Calculated properties

RbKLiAlF6 (space group F-43m) / DFT-r2SCAN / unit cell volume (40 atoms): 502.8 Å³
AuCdCuZn (space group F-43m, #216) / MS2 / cell volume V: 243.6 Å³ / number of atoms in the cell: 16 / volume per atom: 15.23 Å³